Formula	Symmetry	Theory	Result
Ba1 Fe2 O5 Sm1	P4/mmm	HSE06	cell volume (Z = 1) 116.7 Å³; volume per atom 12.97 Å³
Ag1 Mg1	R3̄m	LDA	unit cell volume (hexagonal axes, 6 atoms) 101.6 Å³